First-principles data

formula & space group & case & theory & result \\
\hline
NaCu3O2 & Ibam & - & r2SCAN+U & average volume per atom 12.8 A^3/atom \\
Ba$_3$P$_4$(110) slab & Fdd2 & terminated by P over Ba, from the bulk band edges & r2SCAN+rVV10 & surface EA 2.54 eV \\
VMg$_3$O$_4$ & Cmmm & - & WC & net magnetization 0.00 μB per atom \\
Pt$_2$MgLi$_2$O$_6$ & C2/m & - & r²SCAN & average volume per atom 10.5 A^3/atom \\